| compound | symmetry | case | theory | remark | result | lab value |
|---|---|---|---|---|---|---|
| CsPSSe<sub>2</sub> | Immm | ε_[100] = -0.8%, uniaxial | PET-OMAD-S (machine-learned potential) | - | softest optical mode frequency at q = 0 (negative if unstable) 14.48 cm^-1 | - |
| Eu2SnS4 | Pbam | - | r²SCAN+rVV10 | - | size of the spin moment per europium atom with spin-orbit interaction included 6.63 μ_B | - |
| SrCa<sub>2</sub>CrF<sub>8</sub> | Pmmm | - | r²SCAN+U shifted to the HSE06 gap | - | n (E ∥ a, λ = 589 nm) 1.47; refractive index n<sub>b</sub> at 589 nm 1.48; index of refraction along c at a wavelength of 589 nm 1.49 | - |
| Tb5Si3C | P63/mcm | - | r2SCAN | - | absorptive part ε<sub>2</sub> of the interband dielectric function averaged from 800 to 2500 nm 22 | - |
| SnS<sub>2</sub> | Ibam | - | HSE06+D3 | - | E<sub>form</sub> -0.35 eV per atom | SnS2 (berndtite, P-3m1): formation enthalpy -36.7 kcal/mol |
| Na3NdHo2Se6 | C2/m | - | r²SCAN+rVV10 | 4f levels left out | energy above hull (E<sub>hull</sub>) 4 meV/atom; D<sub>calc</sub> 5.52 g/cm^3 | - |
| Cu2Ga3 | C2/c | - | r2SCAN | - | width of the hyperbolic frequency range 0.00 eV; absorptive part ε<sub>2</sub> of the interband dielectric function averaged from 800 to 2500 nm 60 | - |
| ZrO<sub>2</sub> | Pca2<sub>1</sub> | carbon on the zirconium site | r²SCAN with HSE06 band edges | further charges may be stable | ZPL (e⁻ capture at q = +1) 4.56 eV; relaxation energy for electron capture in charge state +1 1.14 eV; mean phonon energy ħω for electron capture at q = +1 60 meV; lower-bound Huang-Rhys factor for capture of an electron by the defect with charge +1 19.1; classical electron capture barrier for charge state +1 2.56 eV; PL peak position for radiative electron capture by the +1 charge state 3.42 eV | - |
| tetragonal BaC<sub>2</sub> | - | structure from r2SCAN relaxation | RPA | - | atomisation energy per atom 5.53 eV per atom | - |
| TaV2B4 | Immm | - | r2SCAN | - | density of states at the Fermi energy 0.37 per eV per atom | - |
| CeCoO<sub>3</sub> | Cmcm | - | r²SCAN+U | - | mean combined spin moment of each Co atom and the polarization it induces 3 μ_B | - |
| amorphous B47N46C7 at 3.114 g/cm³ | - | - | r²SCAN+rVV10 | a learned potential made the glass; the glass is under strong stress; this method failed its lab check; its conductivities tend to be low | κ<sub>AF</sub>(100 K) 0.486 W m⁻¹ K⁻¹; κ<sub>AF</sub>(150 K) 0.942 W m⁻¹ K⁻¹; κ<sub>AF</sub>(200 K) 1.43 W m⁻¹ K⁻¹; κ<sub>AF</sub>(250 K) 1.87 W m⁻¹ K⁻¹; κ<sub>AF</sub>(400 K) 2.84 W m⁻¹ K⁻¹; κ<sub>AF</sub>(500 K) 3.23 W m⁻¹ K⁻¹ | - |
| Cd<sub>2</sub>Sn<sub>2</sub>As<sub>3</sub>P | C2 | - | r²SCAN+rVV10 | - | elastic stiffness C44 35.6 GPa; elastic stiffness C55 23.4 GPa; elastic stiffness C66 37.4 GPa; elastic stiffness C15 -9.9 GPa; elastic stiffness C25 0.5 GPa; elastic stiffness C35 9.5 GPa | - |
| Pd2GeSi | P21/m | - | r2SCAN | - | CIE 1976 lightness 77; a* (CIELAB colour) -1; CIE 1976 b* coordinate -2; chroma in the CIE L*a*b* colour space 2 | - |
| Tl4Cu11Sn3O18 | C2/m | (001) surface | r²SCAN+U+rVV10 | - | surface ionization potential (IP) 4.84 eV | - |
| Ta<sub>3</sub>W<sub>2</sub>Mo | Cmmm | - | PET-MAD-S 1.6 (machine-learned potential) | - | E<sub>form</sub> -0.12 eV per atom | - |